Computed values

According to r2SCAN + SOC, holes in TlCdCl3 (space group Pnma) has a thermopower at 600 K for a doping level of 1e+18 cm⁻³ of 657 uV/K, a thermopower at 600 K for a doping level of 1e+19 cm⁻³ of 459 uV/K, a thermopower at 600 K for a doping level of 1e+20 cm⁻³ of 260 uV/K and a thermopower at 600 K for a doping level of 1e+21 cm⁻³ of 74 uV/K.
At the HSE06 + SOC level, n-type conduction in LiMnO4·3H2O (space group P63mc, #186) (remark: The electrons are so heavy that they may hop rather than move in bands, which the calculation assumes) shows a thermopower at 600 K for a doping level of 1e+18 cm⁻³ of -896 uV/K, a thermopower at 600 K for a doping level of 1e+19 cm⁻³ of -697 uV/K, a thermopower at 600 K for a doping level of 1e+20 cm⁻³ of -499 uV/K and a thermopower at 600 K for a doping level of 1e+21 cm⁻³ of -300 uV/K.
According to r2SCAN + SOC, n-type conduction in arsenopyrite-type RuSbTe (remark: The undoped crystal's own electrons and holes change the coefficient by 10 μV/K or more up to 10¹⁸ per cm³ at 600 K and up to 10¹⁹ at 900 K, and the second set's often at heavier doping and lower temperature too. Those values, of which some even have their sign reversed, hang on the gap, and on giving electrons and holes the same relaxation time. r2SCAN usually makes a gap too narrow. HSE06 gives these bands a gap of 1.05 eV) has a thermopower at 600 K for a doping level of 1e+18 cm⁻³ of -544 uV/K, a thermopower at 600 K for a doping level of 1e+19 cm⁻³ of -548 uV/K, a thermopower at 600 K for a doping level of 1e+20 cm⁻³ of -355 uV/K and a thermopower at 600 K for a doping level of 1e+21 cm⁻³ of -177 uV/K.
At the r2SCAN + SOC level, n-type conduction in K3SbSe4 (space group R3c, #161) shows a thermopower at 600 K for a doping level of 1e+18 cm⁻³ of -554 uV/K, a thermopower at 600 K for a doping level of 1e+19 cm⁻³ of -357 uV/K, a thermopower at 600 K for a doping level of 1e+20 cm⁻³ of -177 uV/K and a thermopower at 600 K for a doping level of 1e+21 cm⁻³ of -66 uV/K.
At the r2SCAN + SOC level, holes in CaMgIn4S8 (space group R3m) (remark: The undoped crystal's own electrons and holes change the coefficient by 10 μV/K or more up to 10¹⁸ per cm³ at 900 K, and the second set's often at heavier doping and lower temperature too. Those values hang on the gap, and on giving electrons and holes the same relaxation time. r2SCAN usually makes a gap too narrow. HSE06 gives these bands a gap of 1.52 eV) shows a thermopower at 600 K for a doping level of 1e+18 cm⁻³ of 789 uV/K, a thermopower at 600 K for a doping level of 1e+19 cm⁻³ of 591 uV/K, a thermopower at 600 K for a doping level of 1e+20 cm⁻³ of 396 uV/K and a thermopower at 600 K for a doping level of 1e+21 cm⁻³ of 215 uV/K.
According to r2SCAN + SOC, free holes in Sc2W3O12 (space group Pbcn, #60) (remark: The holes are so heavy that they may hop rather than move in bands, which the calculation assumes) has a thermopower at 600 K for a doping level of 1e+18 cm⁻³ of 794 uV/K, a thermopower at 600 K for a doping level of 1e+19 cm⁻³ of 595 uV/K, a thermopower at 600 K for a doping level of 1e+20 cm⁻³ of 397 uV/K and a thermopower at 600 K for a doping level of 1e+21 cm⁻³ of 203 uV/K.
According to HSE06 + SOC, n-type conduction in Sr2ScSbO6 (space group P21/c, #14) has a thermopower at 600 K for a doping level of 1e+18 cm⁻³ of -609 uV/K, a thermopower at 600 K for a doping level of 1e+19 cm⁻³ of -412 uV/K, a thermopower at 600 K for a doping level of 1e+20 cm⁻³ of -228 uV/K and a thermopower at 600 K for a doping level of 1e+21 cm⁻³ of -86 uV/K.
According to HSE06 + SOC, free holes in kalicinite (KHCO3) (remark: The holes are so heavy that they may hop rather than move in bands, which the calculation assumes) has a thermopower at 600 K for a doping level of 1e+18 cm⁻³ of 778 uV/K, a thermopower at 600 K for a doping level of 1e+19 cm⁻³ of 579 uV/K, a thermopower at 600 K for a doping level of 1e+20 cm⁻³ of 381 uV/K and a thermopower at 600 K for a doping level of 1e+21 cm⁻³ of 183 uV/K.
According to HSE06 + SOC, free holes in MgCdSeS (space group P3m1, #156) has a thermopower at 600 K for a doping level of 1e+18 cm⁻³ of 579 uV/K, a thermopower at 600 K for a doping level of 1e+19 cm⁻³ of 382 uV/K, a thermopower at 600 K for a doping level of 1e+20 cm⁻³ of 198 uV/K and a thermopower at 600 K for a doping level of 1e+21 cm⁻³ of 83 uV/K.
According to HSE06 + SOC, free holes in BaAg2SiSe4 (space group I-42m, #121) has a thermopower at 600 K for a doping level of 1e+18 cm⁻³ of 474 uV/K, a thermopower at 600 K for a doping level of 1e+19 cm⁻³ of 279 uV/K and a thermopower at 600 K for a doping level of 1e+20 cm⁻³ of 112 uV/K.
According to r2SCAN + SOC, electrons in defect chalcopyrite CdIn2Te4 (space group I-4) has a thermopower at 600 K for a doping level of 1e+18 cm⁻³ of -351 uV/K, a thermopower at 600 K for a doping level of 1e+19 cm⁻³ of -183 uV/K and a thermopower at 600 K for a doping level of 1e+20 cm⁻³ of -124 uV/K.
According to r2SCAN + SOC, holes in Hf2TlC (space group P63/mmc) (remark: The undoped crystal's own electrons and holes change the coefficient by 10 μV/K or more up to 10²¹ per cm³ at 300 K, up to 10²¹ at 600 K and up to 10²¹ at 900 K, and the second set's often at heavier doping and lower temperature too. Those values hang on the overlap, and on giving electrons and holes the same relaxation time. r2SCAN can close a real gap. HSE06 gives these bands no gap) has a thermopower at 600 K for a doping level of 1e+18 cm⁻³ of 12 uV/K, a thermopower at 600 K for a doping level of 1e+19 cm⁻³ of 12 uV/K, a thermopower at 600 K for a doping level of 1e+20 cm⁻³ of 12 uV/K and a thermopower at 600 K for a doping level of 1e+21 cm⁻³ of 13 uV/K.
According to HSE06 + SOC, holes in Sn2GeF8 (space group C2/m) has a thermopower at 600 K for a doping level of 1e+18 cm⁻³ of 786 uV/K, a thermopower at 600 K for a doping level of 1e+19 cm⁻³ of 588 uV/K, a thermopower at 600 K for a doping level of 1e+20 cm⁻³ of 390 uV/K and a thermopower at 600 K for a doping level of 1e+21 cm⁻³ of 190 uV/K.
According to HSE06 + SOC, n-type conduction in AgMgAlF6 (space group P-31c, #163) has a thermopower at 600 K for a doping level of 1e+18 cm⁻³ of -514 uV/K, a thermopower at 600 K for a doping level of 1e+19 cm⁻³ of -318 uV/K and a thermopower at 600 K for a doping level of 1e+20 cm⁻³ of -142 uV/K.
According to HSE06 + SOC, free holes in foordite (SnNb2O6) has a thermopower at 600 K for a doping level of 1e+18 cm⁻³ of 622 uV/K, a thermopower at 600 K for a doping level of 1e+19 cm⁻³ of 424 uV/K, a thermopower at 600 K for a doping level of 1e+20 cm⁻³ of 231 uV/K and a thermopower at 600 K for a doping level of 1e+21 cm⁻³ of 70 uV/K.
According to r2SCAN + SOC, n-type conduction in CsMgH3 (space group R-3m, #166) has a thermopower at 600 K for a doping level of 1e+18 cm⁻³ of -465 uV/K, a thermopower at 600 K for a doping level of 1e+19 cm⁻³ of -271 uV/K and a thermopower at 600 K for a doping level of 1e+20 cm⁻³ of -104 uV/K.
According to r2SCAN + SOC, free holes in Zn2Ge2As3P (space group C2, #5) (remark: The undoped crystal's own electrons and holes change the coefficient by 10 μV/K or more up to 10¹⁸ per cm³ at 900 K, and the second set's often at heavier doping and lower temperature too. Those values hang on the gap, and on giving electrons and holes the same relaxation time. r2SCAN usually makes a gap too narrow. HSE06 gives these bands a gap of 1.30 eV) has a thermopower at 600 K for a doping level of 1e+18 cm⁻³ of 553 uV/K, a thermopower at 600 K for a doping level of 1e+19 cm⁻³ of 360 uV/K, a thermopower at 600 K for a doping level of 1e+20 cm⁻³ of 190 uV/K and a thermopower at 600 K for a doping level of 1e+21 cm⁻³ of 77 uV/K.
At the HSE06 + SOC level, holes in RhB (space group P63/mmc) shows a thermopower at 600 K for a doping level of 1e+18 cm⁻³ of 0 uV/K, a thermopower at 600 K for a doping level of 1e+19 cm⁻³ of 0 uV/K, a thermopower at 600 K for a doping level of 1e+20 cm⁻³ of 0 uV/K and a thermopower at 600 K for a doping level of 1e+21 cm⁻³ of -1 uV/K.
According to r2SCAN + SOC, n-type conduction in SnNb3S6 (space group P63/mcm, #193) (remark: The undoped crystal's own electrons and holes change the coefficient by 10 μV/K or more up to 10²¹ per cm³ at 300 K, up to 10²¹ at 600 K and up to 10²¹ at 900 K, and the second set's often at heavier doping and lower temperature too. Those values, of which some even have their sign reversed, hang on the overlap, and on giving electrons and holes the same relaxation time. r2SCAN can close a real gap. HSE06 gives these bands no gap) has a thermopower at 600 K for a doping level of 1e+18 cm⁻³ of 28 uV/K, a thermopower at 600 K for a doping level of 1e+19 cm⁻³ of 28 uV/K, a thermopower at 600 K for a doping level of 1e+20 cm⁻³ of 28 uV/K and a thermopower at 600 K for a doping level of 1e+21 cm⁻³ of 34 uV/K.
According to r2SCAN + SOC, n-type conduction in Ge3SeS2 (space group P21/m, #11) (remark: The undoped crystal's own electrons and holes change the coefficient by 10 μV/K or more up to 10¹⁹ per cm³ at 900 K, and the second set's often at heavier doping and lower temperature too. Those values hang on the gap, and on giving electrons and holes the same relaxation time. r2SCAN usually makes a gap too narrow. HSE06 gives these bands a gap of 0.88 eV) has a thermopower at 600 K for a doping level of 1e+18 cm⁻³ of -506 uV/K, a thermopower at 600 K for a doping level of 1e+19 cm⁻³ of -322 uV/K, a thermopower at 600 K for a doping level of 1e+20 cm⁻³ of -170 uV/K and a thermopower at 600 K for a doping level of 1e+21 cm⁻³ of -101 uV/K.
According to r2SCAN + SOC, n-type conduction in Rh3InSnSe2 (space group R-3m, #166) (remark: The undoped crystal's own electrons and holes change the coefficient by 10 μV/K or more up to 10²¹ per cm³ at 300 K, up to 10²¹ at 600 K and up to 10²¹ at 900 K, and the second set's often at heavier doping and lower temperature too. Those values hang on the overlap, and on giving electrons and holes the same relaxation time. r2SCAN can close a real gap. HSE06 gives these bands no gap) has a thermopower at 600 K for a doping level of 1e+18 cm⁻³ of -17 uV/K, a thermopower at 600 K for a doping level of 1e+19 cm⁻³ of -17 uV/K, a thermopower at 600 K for a doping level of 1e+20 cm⁻³ of -20 uV/K and a thermopower at 600 K for a doping level of 1e+21 cm⁻³ of -39 uV/K.
At the HSE06 + SOC level, free holes in CuMo2SbO8 (space group C2/c, #15) (remark: The holes are so heavy that they may hop rather than move in bands, which the calculation assumes) shows a thermopower at 600 K for a doping level of 1e+18 cm⁻³ of 803 uV/K, a thermopower at 600 K for a doping level of 1e+19 cm⁻³ of 604 uV/K, a thermopower at 600 K for a doping level of 1e+20 cm⁻³ of 406 uV/K and a thermopower at 600 K for a doping level of 1e+21 cm⁻³ of 204 uV/K.
At the r2SCAN + SOC level, holes in YWN3 (space group Ama2) shows a thermopower at 600 K for a doping level of 1e+18 cm⁻³ of 753 uV/K, a thermopower at 600 K for a doping level of 1e+19 cm⁻³ of 555 uV/K, a thermopower at 600 K for a doping level of 1e+20 cm⁻³ of 357 uV/K and a thermopower at 600 K for a doping level of 1e+21 cm⁻³ of 163 uV/K.
According to r2SCAN + SOC, n-type conduction in alpha-NaFeO2-type SrHfN2 (remark: The undoped crystal's own electrons and holes change the coefficient by 10 μV/K or more up to 10¹⁸ per cm³ at 600 K and up to 10¹⁹ at 900 K, and the second set's often at heavier doping and lower temperature too. Those values hang on the gap, and on giving electrons and holes the same relaxation time. r2SCAN usually makes a gap too narrow. HSE06 gives these bands a gap of 1.13 eV) has a thermopower at 600 K for a doping level of 1e+18 cm⁻³ of -535 uV/K, a thermopower at 600 K for a doping level of 1e+19 cm⁻³ of -353 uV/K, a thermopower at 600 K for a doping level of 1e+20 cm⁻³ of -169 uV/K and a thermopower at 600 K for a doping level of 1e+21 cm⁻³ of -50 uV/K.
According to HSE06 + SOC, n-type conduction in rock-salt AgBr has a thermopower at 600 K for a doping level of 1e+18 cm⁻³ of -387 uV/K, a thermopower at 600 K for a doping level of 1e+19 cm⁻³ of -198 uV/K and a thermopower at 600 K for a doping level of 1e+20 cm⁻³ of -62 uV/K.
At the r2SCAN + SOC level, n-type conduction in AgInSeS (space group I212121, #24) (remark: The undoped crystal's own electrons and holes change the coefficient by 10 μV/K or more up to 10¹⁸ per cm³ at 900 K, and the second set's often at heavier doping and lower temperature too. Those values hang on the gap, and on giving electrons and holes the same relaxation time. r2SCAN usually makes a gap too narrow. HSE06 gives these bands a gap of 1.23 eV) shows a thermopower at 600 K for a doping level of 1e+18 cm⁻³ of -306 uV/K, a thermopower at 600 K for a doping level of 1e+19 cm⁻³ of -136 uV/K and a thermopower at 600 K for a doping level of 1e+20 cm⁻³ of -46 uV/K.
At the HSE06 + SOC level, holes in C6H4Ag2N4 (space group P21/c) shows a thermopower at 600 K for a doping level of 1e+18 cm⁻³ of 739 uV/K, a thermopower at 600 K for a doping level of 1e+19 cm⁻³ of 540 uV/K, a thermopower at 600 K for a doping level of 1e+20 cm⁻³ of 345 uV/K and a thermopower at 600 K for a doping level of 1e+21 cm⁻³ of 170 uV/K.
According to HSE06 + SOC, holes in Ti3TeO8 (space group P1) (remark: The holes are so heavy that they may hop rather than move in bands, which the calculation assumes) has a thermopower at 600 K for a doping level of 1e+18 cm⁻³ of 773 uV/K, a thermopower at 600 K for a doping level of 1e+19 cm⁻³ of 575 uV/K, a thermopower at 600 K for a doping level of 1e+20 cm⁻³ of 376 uV/K and a thermopower at 600 K for a doping level of 1e+21 cm⁻³ of 171 uV/K.
At the r2SCAN + SOC level, free holes in BaIr4S8 (space group C2/m, #12) (remark: The undoped crystal's own electrons and holes change the coefficient by 10 μV/K or more up to 10¹⁹ per cm³ at 900 K, and the second set's often at heavier doping and lower temperature too. Those values hang on the gap, and on giving electrons and holes the same relaxation time. r2SCAN usually makes a gap too narrow. HSE06 gives these bands a gap of 1.61 eV) shows a thermopower at 600 K for a doping level of 1e+18 cm⁻³ of 742 uV/K, a thermopower at 600 K for a doping level of 1e+19 cm⁻³ of 545 uV/K, a thermopower at 600 K for a doping level of 1e+20 cm⁻³ of 348 uV/K and a thermopower at 600 K for a doping level of 1e+21 cm⁻³ of 156 uV/K.
According to r2SCAN + SOC, free holes in double perovskite Cs2KBiF6 has a thermopower at 600 K for a doping level of 1e+18 cm⁻³ of 777 uV/K, a thermopower at 600 K for a doping level of 1e+19 cm⁻³ of 579 uV/K, a thermopower at 600 K for a doping level of 1e+20 cm⁻³ of 380 uV/K and a thermopower at 600 K for a doping level of 1e+21 cm⁻³ of 178 uV/K.
According to r2SCAN + SOC, free holes in AgHg2InSe4 (space group Cm, #8) (remark: The undoped crystal's own electrons and holes change the coefficient by 10 μV/K or more up to 10¹⁹ per cm³ at 300 K, up to 10²⁰ at 600 K and up to 10²⁰ at 900 K, and the second set's often at heavier doping and lower temperature too. Those values, of which some even have their sign reversed, hang on the gap, and on giving electrons and holes the same relaxation time. r2SCAN usually makes a gap too narrow. HSE06 gives these bands a gap of 0.23 eV) has a thermopower at 600 K for a doping level of 1e+18 cm⁻³ of -32 uV/K, a thermopower at 600 K for a doping level of 1e+19 cm⁻³ of 8 uV/K, a thermopower at 600 K for a doping level of 1e+20 cm⁻³ of 154 uV/K and a thermopower at 600 K for a doping level of 1e+21 cm⁻³ of 63 uV/K.
At the HSE06 + SOC level, electrons in Cd2GeSiP4 (space group I-4) shows a thermopower at 600 K for a doping level of 1e+18 cm⁻³ of -604 uV/K, a thermopower at 600 K for a doping level of 1e+19 cm⁻³ of -407 uV/K, a thermopower at 600 K for a doping level of 1e+20 cm⁻³ of -223 uV/K and a thermopower at 600 K for a doping level of 1e+21 cm⁻³ of -82 uV/K.